First-principles data

crystal, space group, functional, remark, result
CoPbGe₂O₇, "Cmcm, #63", DFT (r2SCAN), -, total magnetic moment per formula unit 0.00 μB
Ga2GeO5, Pnnm, DFT (r2SCAN), -, total spin moment per formula unit 0.00 μB
CoSbS, Pbca, r2SCAN+rVV10, -, total magnetic moment per formula unit 0.00 μB
tetragonal Mn3Ge, I4/mmm, DFT (r2SCAN), -, magnetic moment 1.17 μB/formula unit
matlockite-type BaBrF, P4/nmm, DFT (PBE), -, magnetic moment per formula unit 0.00 μB
MnCu, "P4/mmm, #123", MS-PBEl, -, total spin moment 0.00 μB/formula unit
Fe₂OF₃, "Cmcm, #63", LDA+U, not the ground state, net magnetic moment 9.0 μB/formula unit
YAl₃C₃, "R3m, #160", DFT (r2SCAN), -, total magnetic moment 0.00 μB/formula unit
vanadium(II) phosphate, "P4₃32, #212", hybrid DFT (HSE06), -, net magnetic moment 0.00 μB/formula unit
C₁₄H₁₀MnN₆O₄, "Cc, #9", r2SCAN+rVV10, -, total magnetic moment 0.00 μB/formula unit
WVO₄, "P6̄m2, #187", DFT (r2SCAN), another spin order may be lower, total spin moment per formula unit 0.82 μB
Ta₃Re₃Si₂B, "P6̄2m, #189", DFT (r2SCAN), -, total spin moment 0.00 μB/formula unit
iseite (Mn₂Mo₃O₈), -, MS2, -, magnetic moment 0.00 μB per formula unit
Fe3PtNi4, Pmmm, DFT (PBEsol), another spin order may be lower, net magnetic moment 10.92 μB/formula unit
marcasite-type chromium diantimonide, -, DFT (PBEsol), not the ground state, net moment per formula unit 2.00 μB
Sc₃ZnC, "Imma, #74", DFT (r2SCAN), -, net magnetic moment 0.00 μB per formula unit
HfFe4Al8, I4/mmm, TASK, -, net magnetic moment 7.22 μB per formula unit
ScTaRuIr, F-43m, DFT (r2SCAN), -, total magnetic moment per formula unit 0.58 μB
Pt₂SnSi₂, "P6₃/mmc, #194", DFT (r2SCAN), -, magnetic moment per formula unit 0.00 μB
EuZn₂P₂, "P3̄m1, #164", revPBE, -, total magnetic moment per formula unit 7.0 μB
BaRh₂Ge₂, "I4/mmm, #139", DFT (PBEsol), -, magnetic moment 0.00 μB/formula unit
Na2AuBi, Cmcm, DFT (PBE), -, total magnetic moment per formula unit 0.00 μB
RbHgPuSe3, Cmcm, r2SCAN+rVV10, -, total spin moment 5.00 μB/formula unit
Co3B2, Pnnm, DFT (PBEsol), the magnetic order is undecided, total magnetic moment per formula unit 1.71 μB